Calculated properties

| crystal | space group | method | result |
|---|---|---|---|
| Ag1 As1 Ca1 | P63/mmc, No. 194 | PBE | cell volume V (6 atoms) 137.4 Å³ |
| Ir4 Rh1 | R-3m, No. 166 | r2SCAN | cell volume V (hexagonal axes, 15 atoms) 211.6 Å³; volume per atom 14.11 Å³ |